Q: What does r²SCAN give for trigonal ordered MgSe0.5Te0.5 in P3m1?
A: The volume of the conventional unit cell (4 atoms) is 119.2 Å³.

Task: estimate the SevenNet-l3i5 (machine-learned potential) result for tetragonal Pt2PdSi3 in P4mm.
Answer: volume of the conventional unit cell 177.5 Å³, number of formula units Z 2 and volume per atom 14.79 Å³

Task: estimate the MACE-MPA-0 (machine-learned potential) result for monoclinic Mo7Ta in C2/m.
Answer: volume of the conventional unit cell (16 atoms) 256.0 Å³

Task: estimate the PET-OMat-S+D3(BJ) (machine-learned potential) result for ZrSnS2Se2 in P2/m.
Answer: volume of the conventional unit cell (Z = 1) 142.7 Å³

Task: estimate the GGA-PBE result for tetragonal PbGaPt6 in P4/mmm.
Answer: volume of the conventional unit cell (Z = 1) 131.9 Å³ and volume per atom 16.48 Å³

Q: What does r²SCAN give for monoclinic In2Zn4Zr3 in C2/m?
A: The volume of the conventional unit cell is 335.9 Å³, the number of formula units Z is 2 and the volume per atom is 18.66 Å³.

Q: What does r²SCAN+rVV10 give for cubic AlRu7 in Fm-3m?
A: The volume of the conventional unit cell is 433.1 Å³, the number of atoms in the cell is 32 and the volume per atom is 13.53 Å³.

Task: estimate the r²SCAN result for rhombohedral copper aluminum dioxide (CuAlO2) in R-3m.
Answer: volume of the conventional unit cell (hexagonal axes) 110.8 Å³ and number of atoms in the cell 12

Q: What does r²SCAN+rVV10 give for Zr3InC in Pm-3m?
A: The volume of the conventional unit cell is 94.74 Å³, the number of formula units Z is 1 and the volume per atom is 18.95 Å³.

Q: What does HSE give for ZrAuCd4 in P6/mmm?
A: The volume of the conventional unit cell (Z = 1) is 123.5 Å³ and the volume per atom is 20.58 Å³.

Q: What does r²SCAN give for orthorhombic Co3FeB2 in Fmm2?
A: The volume of the conventional unit cell is 209.8 Å³, the number of atoms in the cell is 24 and the volume per atom is 8.740 Å³.

Task: estimate the GGA-PBEsol result for tetragonal SnPd6Nb in P4/mmm.
Answer: volume of the conventional unit cell 122.8 Å³ and number of atoms in the cell 8

Task: estimate the r²SCAN result for tetragonal InCdZr2 in P4/mmm.
Answer: volume of the conventional unit cell (4 atoms) 86.64 Å³

Q: What does r²SCAN+U+rVV10 give for Fe4SI6 in C2?
A: The volume of the conventional unit cell (Z = 2) is 790.7 Å³.

Task: estimate the r²SCAN result for monoclinic Ga3YO6 in P2_1/c.
Answer: volume of the conventional unit cell (Z = 4) 477.2 Å³

Task: estimate the GGA-PBEsol result for In2W3O12 in P213.
Answer: volume of the conventional unit cell (68 atoms) 1357 Å³ and volume per atom 19.95 Å³